First-principles data

[hybrid DFT (HSE06)] KAuC2 (space group P4/mmm): conventional cell volume = 97.27 Å³, number of atoms in the cell = 4